DFT results

evGW0 predicts that chalcopyrite beryllium silicon nitride has a calculated energy band gap of 5.89 eV.
r²SCAN+rVV10 gives CeGdO2Br2 (P4mm) an energy above the hull (EAH) of 12 meV/atom, a cohesion energy of 6.09 eV per atom and a mass per unit volume of 6.63 g/cm³.
HSE06 gives CdAl2GeSbAs3 (Cm) an electron effective mass of 0.10 mₑ.
r²SCAN with HSE06 band edges predicts that the point defect Ga_Ge in SrAl2GeO6 (C2/c) (optimal growth conditions for forming the defect) (remark: further charges may be stable) has a formation energy with the Fermi level at midgap of 0.98 eV.